Simulation summary

Ni₂AlZr₂N₅ (Amm2, No. 38) by r²SCAN (remark: the magnetic order is undecided) -> net magnetic moment μ 0.03 Bohr magnetons per atom
Ba4AsP2 (I-42d) by r2SCAN+rVV10 -> net magnetic moment μ 0.10 Bohr magnetons per atom
CeRuGe₃ (Pm3̄n, No. 223) by r²SCAN -> net magnetic moment μ 0.00 Bohr magnetons per atom
Cd₄BeSe₅ (I4̄, No. 82) by HSEsol -> net magnetic moment μ 0.00 Bohr magnetons per atom
MnPd₂F₈ (C2/c, No. 15) by r2SCAN+U -> net magnetic moment μ 0.00 Bohr magnetons per atom
Ni₆In (R3̄, No. 148) by HSE (remark: doubtful: the cell isn't fully relaxed) -> net magnetic moment μ 0.78 Bohr magnetons per atom
CoB (Pnma, No. 62) by r²SCAN -> net magnetic moment μ 0.00 Bohr magnetons per atom
Ti₂O₃F₂ (Immm, No. 71) by PBE0 -> net magnetic moment μ 0.00 Bohr magnetons per atom
Sb₄Te₅S (Cm, No. 8) by r2SCAN+rVV10 -> net magnetic moment μ 0.00 Bohr magnetons per atom
Ti₃VCrN₅ (R3m, No. 160), biaxial ε∥ = +2%, (0001) plane by HSE -> net magnetic moment μ 0.37 Bohr magnetons per atom
CaLaGa₃ (Cmcm, No. 63) by r²SCAN -> net magnetic moment μ 0.00 Bohr magnetons per atom
RbCeS₂ (R3̄m, No. 166) by HSE -> net magnetic moment μ 0.25 Bohr magnetons per atom
Ho8Bi3O8Te (P4/mmm) by r²SCAN (remark: 4f moments left out) -> net magnetic moment μ 0.00 Bohr magnetons per atom
Ni2CoSe4 (P-1) by r²SCAN -> net magnetic moment μ 0.00 Bohr magnetons per atom
Mn2IrTe6 (P-31m) by r2SCAN+rVV10 -> net magnetic moment μ 0.00 Bohr magnetons per atom
GeSb₂Te (R3m, No. 160) by r²SCAN -> net magnetic moment μ 0.00 Bohr magnetons per atom